Calculated properties

Crystal	Symmetry	Theory	Theoretical band gap [eV]
monoclinic Cl6CsIn2Ti	C2/m	HSE06	2.61